First-principles data

Q: What does DFT-r2SCAN give for monoclinic La₃Ni₄Zn₇ (No. 12)?
A: The formation energy is -0.32 eV per atom.

Task: estimate the DFT-r2SCAN result for tetragonal Nd₂PtGe₂ (No. 141).
Answer: formation energy -1.04 eV per atom

Q: What does DFT-r2SCAN give for orthorhombic Hf₃Cu₄Si₄ (No. 71)?
A: The formation energy is -0.54 eV per atom.

Q: What does r²SCAN+U give for orthorhombic NaV₃O₅(PO₄)₂ (No. 33)?
A: The formation energy is -2.39 eV per atom.

Task: estimate the DFT-PBEsol result for tetragonal RuCo₄InGa₂ (No. 139).
Answer: formation energy -0.04 eV per atom

Q: What does r²SCAN+rVV10 give for rhombohedral Cs₂Rb₂CdAs₂ (No. 166)?
A: The formation energy is -0.54 eV per atom.

Task: estimate the vdW-DF2 result for tetragonal K₄InBr₄Cl (No. 87) (remark: doubtful: it includes the strain energy of another functional's geometry).
Answer: formation energy -2.04 eV per atom

Task: estimate the N12 result for tetragonal LaPtGa₃ (No. 107).
Answer: formation energy -0.89 eV per atom

Q: What does DFT-PBEsol give for hexagonal CaHgPb (No. 194)?
A: The formation energy is -0.41 eV per atom.

Task: estimate the DFT-r2SCAN result for rhombohedral KLi₆RuO₆ (No. 166).
Answer: formation energy -1.85 eV per atom

Task: estimate the DFT (LDA) result for orthorhombic RuIr₃O₈ (No. 71) (remark: doubtful: it includes the strain energy of another functional's geometry).
Answer: formation energy -1.26 eV per atom

Q: What does r²SCAN+D4 give for rhombohedral BaSrBiBr (No. 166)?
A: The formation energy is -1.73 eV per atom.